{"compound": "Cd2AsI", "space_group": "Pmma", "method": "HSE06+D3", "cell volume V (8 atoms) [Å³]": 250.3}